formula; space group; functional; result
Cs2KSb; P63/mmc; r2SCAN+rVV10; "density of states effective mass for electrons 0.21 m_e; effective DOS Nc (T = 300 K) 2.4e+18 cm⁻³; CB1–CB2 separation 1.46 eV; mh 1.9 m_e; effective hole mass for density of states calculations 4.0 m_e; valence band effective density of states Nv at room temperature 2e+20 cm⁻³"
CsPbNpTe3; P21/m; r2SCAN+rVV10; "density of states effective mass for electrons 0.77 m_e; effective DOS Nc (T = 300 K) 1.7e+19 cm⁻³; gap to the next-higher conduction band in the same spin channel 0.66 eV; energy of the opposite-spin conduction band minimum above the CBM 0.03 eV; mh 0.83 m_e; effective hole mass for density of states calculations 2.2 m_e"
Sr3(PO4)2; Cmce; r²SCAN; "density of states effective mass for electrons 0.50 m_e; effective DOS Nc (T = 300 K) 9e+18 cm⁻³; CB1–CB2 separation 0.57 eV; mh 21 m_e; effective hole mass for density of states calculations 15 m_e; valence band effective density of states Nv at room temperature 1.4e+21 cm⁻³"
Cu2FeSiSe4; I-42m; r²SCAN; "density of states effective mass for electrons 3.8 m_e; effective DOS Nc (T = 300 K) 1.9e+20 cm⁻³; gap to the next-higher conduction band in the same spin channel 0.25 eV; mh 1.7 m_e; effective hole mass for density of states calculations 2.5 m_e; valence band effective density of states Nv at room temperature 1e+20 cm⁻³"
AgCd2GaS4; I-42m; r²SCAN; "density of states effective mass for electrons 0.17 m_e; effective DOS Nc (T = 300 K) 1.8e+18 cm⁻³; CB1–CB2 separation 1.94 eV; mh 1.2 m_e; effective hole mass for density of states calculations 1.7 m_e; valence band effective density of states Nv at room temperature 5.7e+19 cm⁻³"
CoFe5(PO4)6; R3; r2SCAN+U; "density of states effective mass for electrons 18 m_e; effective DOS Nc (T = 300 K) 2e+21 cm⁻³; gap to the next-higher conduction band in the same spin channel 0.00 eV; energy of the opposite-spin conduction band minimum above the CBM 0.30 eV; mh 4.5 m_e; effective hole mass for density of states calculations 4.9 m_e"
C15H12BrNO2S; P-1; r2SCAN+rVV10; "density of states effective mass for electrons 7.2 m_e; effective DOS Nc (T = 300 K) 4.9e+20 cm⁻³; CB1–CB2 separation 0.10 eV; mh 8.5 m_e; effective hole mass for density of states calculations 7.6 m_e; valence band effective density of states Nv at room temperature 5.2e+20 cm⁻³"
MnVO4; Imma; r2SCAN+U; "density of states effective mass for electrons 3.9 m_e; effective DOS Nc (T = 300 K) 1.9e+20 cm⁻³; gap to the next-higher conduction band in the same spin channel 0.19 eV; mh 4.8 m_e; effective hole mass for density of states calculations 9.8 m_e; valence band effective density of states Nv at room temperature 7.7e+20 cm⁻³"
PrInO3; Pnma; r²SCAN; "density of states effective mass for electrons 0.41 m_e; effective DOS Nc (T = 300 K) 6.6e+18 cm⁻³; CB1–CB2 separation 1.96 eV; mh 1.3 m_e; effective hole mass for density of states calculations 1.6 m_e; valence band effective density of states Nv at room temperature 4.9e+19 cm⁻³"
SrNiCo2F8; P2/m; r2SCAN+U; "density of states effective mass for electrons 22 m_e; effective DOS Nc (T = 300 K) 2.6e+21 cm⁻³; gap to the next-higher conduction band in the same spin channel 0.00 eV; mh 46 m_e; effective hole mass for density of states calculations 20 m_e; valence band effective density of states Nv at room temperature 2.3e+21 cm⁻³"
VHSeS; R3m; r2SCAN+rVV10; "density of states effective mass for electrons 3.2 m_e; effective DOS Nc (T = 300 K) 1.4e+20 cm⁻³; CB1–CB2 separation 0.52 eV; mh 1.4 m_e; effective hole mass for density of states calculations 2.6 m_e; valence band effective density of states Nv at room temperature 1.1e+20 cm⁻³"
Fr2TlF3; Cmcm; r²SCAN; "density of states effective mass for electrons 0.64 m_e; effective DOS Nc (T = 300 K) 1.3e+19 cm⁻³; CB1–CB2 separation 1.05 eV; mh 0.85 m_e; effective hole mass for density of states calculations 1.0 m_e; valence band effective density of states Nv at room temperature 2.7e+19 cm⁻³"
Rb3AgSe2; R-3c; r2SCAN+rVV10; "density of states effective mass for electrons 0.39 m_e; effective DOS Nc (T = 300 K) 6e+18 cm⁻³; CB1–CB2 separation 1.22 eV; mh 16 m_e; effective hole mass for density of states calculations 19 m_e; valence band effective density of states Nv at room temperature 2.1e+21 cm⁻³"
AgPbFeF6; P42nm; r2SCAN+U; "density of states effective mass for electrons 30 m_e; effective DOS Nc (T = 300 K) 4e+21 cm⁻³; gap to the next-higher conduction band in the same spin channel 0.00 eV; mh 8.5 m_e; effective hole mass for density of states calculations 16 m_e; valence band effective density of states Nv at room temperature 1.6e+21 cm⁻³"
Na2ScBr5; Cmcm; r2SCAN+rVV10; "density of states effective mass for electrons 3.8 m_e; effective DOS Nc (T = 300 K) 1.9e+20 cm⁻³; CB1–CB2 separation 0.00 eV; mh 2.2 m_e; effective hole mass for density of states calculations 2.8 m_e; valence band effective density of states Nv at room temperature 1.2e+20 cm⁻³"
Cs4IBr3; Cmmm; r2SCAN+rVV10; "density of states effective mass for electrons 0.37 m_e; effective DOS Nc (T = 300 K) 5.7e+18 cm⁻³; CB1–CB2 separation 0.35 eV; mh 4.3 m_e; effective hole mass for density of states calculations 5.3 m_e; valence band effective density of states Nv at room temperature 3e+20 cm⁻³"
Ba2InIrO6; C2/m; r²SCAN; "density of states effective mass for electrons 3.3 m_e; effective DOS Nc (T = 300 K) 1.5e+20 cm⁻³; gap to the next-higher conduction band in the same spin channel 0.03 eV; energy of the opposite-spin conduction band minimum above the CBM 1.81 eV; mh 4.9 m_e; effective hole mass for density of states calculations 4.0 m_e"
Tl2HgZrCl6; R3; r2SCAN+rVV10; "density of states effective mass for electrons 10 m_e; effective DOS Nc (T = 300 K) 8.4e+20 cm⁻³; CB1–CB2 separation 0.00 eV; mh 7.6 m_e; effective hole mass for density of states calculations 7.6 m_e; valence band effective density of states Nv at room temperature 5.3e+20 cm⁻³"
TlAg2RuCl8; P2/m; r2SCAN+rVV10; "density of states effective mass for electrons 12 m_e; effective DOS Nc (T = 300 K) 1e+21 cm⁻³; gap to the next-higher conduction band in the same spin channel 0.13 eV; mh 1.5 m_e; effective hole mass for density of states calculations 2.3 m_e; valence band effective density of states Nv at room temperature 9e+19 cm⁻³"
SrGaPaO5; C2/c; r²SCAN; "density of states effective mass for electrons 26 m_e; effective DOS Nc (T = 300 K) 3.3e+21 cm⁻³; CB1–CB2 separation 0.00 eV; mh 2.0 m_e; effective hole mass for density of states calculations 3.9 m_e; valence band effective density of states Nv at room temperature 1.9e+20 cm⁻³"
Fr2KGdCl6; Fm-3m; r2SCAN+rVV10; "density of states effective mass for electrons 24 m_e; effective DOS Nc (T = 300 K) 2.9e+21 cm⁻³; gap to the next-higher conduction band in the same spin channel 0.06 eV; energy of the opposite-spin conduction band minimum above the CBM 0.97 eV; mh 3.3 m_e; effective hole mass for density of states calculations 11 m_e"
Cs3CuCd2F9; C2/m; r²SCAN; "density of states effective mass for electrons 7.5 m_e; effective DOS Nc (T = 300 K) 5.2e+20 cm⁻³; gap to the next-higher conduction band in the same spin channel 1.89 eV; mh 3.6 m_e; effective hole mass for density of states calculations 4.9 m_e; valence band effective density of states Nv at room temperature 2.7e+20 cm⁻³"
Sr2ZnCoO2Se2; P3m1; r²SCAN; "density of states effective mass for electrons 5.7 m_e; effective DOS Nc (T = 300 K) 3.4e+20 cm⁻³; gap to the next-higher conduction band in the same spin channel 0.24 eV; mh 6.2 m_e; effective hole mass for density of states calculations 9.1 m_e; valence band effective density of states Nv at room temperature 6.9e+20 cm⁻³"
K2PmBiSe4; P2/m; r2SCAN+rVV10; "density of states effective mass for electrons 0.69 m_e; effective DOS Nc (T = 300 K) 1.4e+19 cm⁻³; CB1–CB2 separation 0.45 eV; mh 1.1 m_e; effective hole mass for density of states calculations 3.3 m_e; valence band effective density of states Nv at room temperature 1.5e+20 cm⁻³"